LaMgAsS4 in C2
functional: r²SCAN+rVV10
cell volume per atom: 21.6 Å³/atom

Mg6PdO8 in Fm-3m, electrons
functional: r²SCAN with spin–orbit coupling
absolute Seebeck coefficient S(T = 600 K) at doping level N = 1e+18 cm⁻³: -660 uV/K
absolute Seebeck coefficient S(T = 600 K) at doping level N = 1e+19 cm⁻³: -462 uV/K
absolute Seebeck coefficient S(T = 600 K) at doping level N = 1e+20 cm⁻³: -268 uV/K
absolute Seebeck coefficient S(T = 600 K) at doping level N = 1e+21 cm⁻³: -101 uV/K